DFT results

Hole transport in BiIn₂S₄ in Imma, orthorhombic was studied in HSE06 with spin–orbit coupling, where its S at carrier concentration 1e+18 cm⁻³ and T = 900 K equals -11 uV/K, its S at carrier concentration 1e+19 cm⁻³ and T = 900 K equals -11 uV/K, its S at carrier concentration 1e+20 cm⁻³ and T = 900 K equals -11 uV/K and its S at carrier concentration 1e+21 cm⁻³ and T = 900 K equals -15 uV/K.
Within hybrid DFT (HSE06), Sn17Te7S24Cl20 in P1 is found to have a computed direct band gap of 0.38 eV.
The (102) facet of Al₄C₂SeS in I-4, tetragonal (Al-terminated, with Al₂C₂SeS beneath) was studied in DFT (r2SCAN), where its surface energy averaged over both terminations equals 1.54 J m-2, its occupied surface-state energy referenced to the valence band top equals 1.24 eV and its mean surface stress (fxx + fyy)/2 (tension positive) equals 0.0 N/m.
Na₂Li₂SrP₂ in R-3m, rhombohedral was studied in vdW-DF-cx, where its effective mass of electrons equals 0.39 m_0.
hexagonal diamond Si in P6₃/mmc, hexagonal (-3.6% biaxial strain in the (11-20) plane, other dimensions held) was studied in DFT (r2SCAN), where its total energy per atom referenced to zero strain equals 43.38 meV/atom and its mean biaxial stress (tension positive) equals -10.19 GPa.
CaCu2In9 in I41/amd was studied in DFT (r2SCAN), where its Ca 3d partial density of states at the Fermi level per eV per Ca atom equals 0.22, its Cu 3d partial density of states at the Fermi level per eV per Cu atom equals 0.074, its In 5s partial density of states at the Fermi level per eV per In atom equals 0.10 and its In 5p partial density of states at the Fermi level per eV per In atom equals 0.26.
Within r²SCAN shifted to the HSE06 gap, NaMgCuH₄ in P2₁/m, monoclinic is found to have a n(589 nm) nearly ⊥ ab of 2.05, an index of refraction at 589 nm along a principal axis tilted 8° from a of 2.16 and an index of refraction for b-polarized light (589 nm) of 2.16.
Within DFT (r2SCAN), the (10-10) facet of BaSr₂PN in P6₃/mmc, hexagonal is found to have a specific surface energy of 0.60 J m-2.
CaNi₂Al in P6₃/mmc, hexagonal was studied in DFT (r2SCAN), where its computed band-gap energy equals 0.00 eV.
BaAlSi in P-6m2, hexagonal was studied in DFT (r2SCAN), where its volume per atom equals 27.9 Å³/atom.
Ca4Te2SeS in P2/m was studied in r²SCAN with spin–orbit coupling, where its S (undoped, τ ∝ 1/DOS, 900 K) equals 155 uV/K.
ZrSHCl in R3m, rhombohedral was studied in DFT (LDA), where its min. optical phonon freq. at Γ (imag. as negative) equals 198.5 cm^-1.
Within DFT (r2SCAN), Ni₂Cu in P-3m1, trigonal is found to have a theoretical density of 9.29 g cm⁻³.
Within DFT (r2SCAN), Ca4SnP in P4/mmm is found to have an electrical resistivity at 300 K of 44.3 micro-ohm cm.
Within HSE06 with spin–orbit coupling, conduction electrons in Na₂SeO₄ in Fddd, orthorhombic is found to have a S at carrier concentration 1e+18 cm⁻³ and T = 600 K of -497 uV/K, a S at carrier concentration 1e+19 cm⁻³ and T = 600 K of -302 uV/K and a S at carrier concentration 1e+20 cm⁻³ and T = 600 K of -126 uV/K.
Within DFT (r2SCAN), MgGaRhO₄ in Imma, orthorhombic (remark: without LO-TO splitting) is found to have a maximum zone-center phonon frequency (no LO-TO splitting) of 703 cm^-1.
Within DFT (r2SCAN), NbMo₂O₆ in P4₂/mnm, tetragonal is found to have a magnetization M of 0.00 μB per atom.
Within r²SCAN+U, PbCuO₂Cl in Cmcm, orthorhombic is found to have a convex hull distance ΔE_hull of 65 meV/atom, a theoretical density of 6.30 g cm⁻³ and a formation energy per atom including spin-orbit coupling of -0.946 eV atom⁻¹.
Ra₂LaBiO₆ in C2/m, monoclinic was studied in DFT (LDA) (remark: doubtful), where its mh* (harmonic average over directions) equals 2.103 m_0.
Ti₄Mn₃Co in Pmmm, orthorhombic was studied in DFT (r2SCAN), where its imaginary part of the interband dielectric function at 3 eV equals 19 and its imaginary part of the interband dielectric function at 5 eV equals 10.
Within DFT (r2SCAN), the (110) surface of SmPt3Ge in P4mm is found to have a specific surface energy of 1.35 J m-2.
Within hybrid DFT (HSE06), MnNbO₃ in R-3c, rhombohedral (spins alternating (0001) planes) is found to have a computed band-gap energy of 0.00 eV.
Within hybrid DFT (HSE06), Sc₆Sn₂O in P-3m1, trigonal (remark: doubtful: it includes the strain energy of another functional's geometry) is found to have an E_f of -1.10 eV atom⁻¹.
Within hybrid DFT (HSE06), neutral gold on the iridium site in Ti₂Ir₂Au in P4/mbm, tetragonal (30-atom cell, from the pure elements) (remark: doubtful: it includes the strain energy of another functional's geometry) is found to have an E_form of 0.96 eV.
TiAlB₄ in P6/mmm, hexagonal was studied in r²SCAN with the coupling to phonons, where its r2SCAN Sommerfeld coefficient equals 3.16 mJ/(mol K²).
Fr₃Os₂O₈ in R-3m, rhombohedral was studied in DFT (r2SCAN), where its average atomic basin volume of francium from Bader analysis equals 38.8 Å^3, its average atomic basin volume of osmium from Bader analysis equals 14.2 Å^3 and its average atomic basin volume of oxygen from Bader analysis equals 18.7 Å^3.
Within DFT (r2SCAN), FeRhIrPd in P4mm is found to have a number of 3d electrons per iron atom in filled states of 6.5, a band center ε_3d − EF of occupied Fe states of -3.70 eV, a number of 4d electrons per rhodium atom in filled states of 8.2, a band center ε_4d − EF of occupied Rh states of -2.80 eV, a number of 5d electrons per iridium atom in filled states of 7.9 and a band center ε_5d − EF of occupied Ir states of -3.72 eV.
Within r²SCAN+DMFT at 600 K with a fixed double counting, paramagnetic, FeCoAl₂ in P4/mmm, tetragonal (double counting: fixed, bands: r2scan, kelvin: 600) is found to have a paramagnetic DMFT band gap of 0.0 eV, a largest PM-state long-lived site magnetic moment along one axis calculated with DMFT of 1.02 μ_B and a max. local √⟨m_z²⟩ (DMFT) of 1.83 μ_B.
PdPt₅ in P4/mmm, tetragonal was studied in DFT (r2SCAN), where its density of states at the Fermi energy equals 1.69 per eV per atom.
Within DFT (r2SCAN), Ba₂Ag₃Ga₅ in P-4m2, tetragonal is found to have a Ba 5d partial density of states at the Fermi level per eV per Ba atom of 0.46, an Ag 4d partial density of states at the Fermi level per eV per Ag atom of 0.055, a Ga 4s partial density of states at the Fermi level per eV per Ga atom of 0.058 and a Ga 4p partial density of states at the Fermi level per eV per Ga atom of 0.45.
Within DFT (r2SCAN), Ta₂FeSi₂ in C2/m, monoclinic (remark: metallic, and in good metals electrons carry most of the heat) is found to have a bulk/shear modulus ratio of 1.64, a longitudinal sound velocity of 5.86 km s⁻¹, a speed of sound (transverse waves) of 3.39 km s⁻¹, a Debye-averaged speed of sound of 3.77 km s⁻¹, a TD of 465 K and a minimum lattice thermal conductivity κ_min of 1.2 W m⁻¹ K⁻¹.
Within DFT (r2SCAN), HfMo2 on GaN(000-1) is found to have an interfacial energy σ of 0.29 J m-2.